Computed values

When the lithium yttrium scandium sulfide LiYSc4S8 in R3m is calculated with r²SCAN, the enthalpy of formation is -2.13 eV per atom.

When the copper vanadium oxide CuVO3 in Cm is calculated with LDA (remark: doubtful: it includes the strain energy of another functional's geometry), the enthalpy of formation is -1.95 eV per atom.

When intermetallic HfTa2Sn3 in P212121 is calculated with r²SCAN, the enthalpy of formation is -0.06 eV per atom.

When Au2RbKCs2P2 in Pm is calculated with r2SCAN+D3(BJ)-ATM, the enthalpy of formation is -0.58 eV per atom.

We ran MACE-MPA-0 (machine-learned potential) on intermetallic Ti3Ni2Cu in P-3m1 and found that its enthalpy of formation is -0.25 eV per atom.

We ran PET-OMAD-S+D3(BJ) (machine-learned potential) on Sc5AgS8 in F-43m and found that its enthalpy of formation is -1.84 eV per atom.

When the strontium calcium lead selenide SrCa2PbSe4 in P2/m is calculated with r2SCAN+rVV10, the enthalpy of formation is -1.92 eV per atom.

We ran PBEsol on Y4SiSeS2 in P2/m and found that its enthalpy of formation is -1.79 eV per atom.

When intermetallic RuPt3Al4 in P4/mmm is calculated with LDA, the enthalpy of formation is -0.94 eV per atom.

When CdMgO2 in P63/mmc is calculated with MACE-MPA-0 (machine-learned potential), the enthalpy of formation is -1.35 eV per atom.

When intermetallic Zr5AlSn2 in I4/mcm is calculated with r²SCAN, the enthalpy of formation is -0.59 eV per atom.

We ran PET-OMat-S (machine-learned potential) on intermetallic Ta4NiPd5 in Cmmm and found that its enthalpy of formation is -0.30 eV per atom.

We ran r2SCAN+rVV10 on Tl3PaPu2S6 in C2/m and found that its enthalpy of formation is -1.46 eV per atom.

When the yttrium gallium nitride YGa3N4 in Pmn21 is calculated with r²SCAN, the enthalpy of formation is -0.84 eV per atom.

We ran r²SCAN on Zr3C2Sb in P63/mmc and found that its enthalpy of formation is -0.95 eV per atom.

We ran PET-OMat-S (machine-learned potential) on the magnesium gallium tin nitride MgGa2SnN4 in I-42m and found that its enthalpy of formation is -0.43 eV per atom.